Task: estimate the r2SCAN result for MnSn in P2₁3, cubic.
Answer: unit-cell volume 155.8 Å³ and number of formula units Z 4